{"compound": "NaBiS2", "space_group": "R-3m", "method": "DFT-PBEsol", "volume of the unit cell (hexagonal axes, 12 atoms) [Å³]": 281.5}